First-principles data

r2SCAN meta-GGA run on Cr2GaGe (chromium gallium germanide) (P4/nmm, No. 129) finished: largest atom-resolved magnetic moment = 3.24 Bohr magnetons, Js = 0.06 T, magnitude of the spin polarization at the Fermi level = 25 %
r²SCAN+U+rVV10 run on FeAl2O4 (I41/amd) finished: largest atom-resolved magnetic moment = 3.31 Bohr magnetons, Js = 0.00 T, energy of the lowest non-ferromagnetic order relative to the ferromagnetic state = -16 meV per magnetic atom
r2SCAN meta-GGA run on TaS2 (P63/mmc) (remark: the magnetic order is undecided) finished: largest atom-resolved magnetic moment = 0.33 Bohr magnetons, Js = 0.14 T, magnitude of the spin polarization at the Fermi level = 55 %, energy of the lowest non-ferromagnetic order relative to the ferromagnetic state = 1 meV per magnetic atom
r2SCAN meta-GGA run on bismuth ruthenate (Bi2Ru2O7) (Fd-3m, No. 227) finished: largest atom-resolved magnetic moment = 0.97 Bohr magnetons, Js = 0.00 T, magnitude of the spin polarization at the Fermi level = 0.00 %, energy of the lowest non-ferromagnetic order relative to the ferromagnetic state = -78 meV per magnetic atom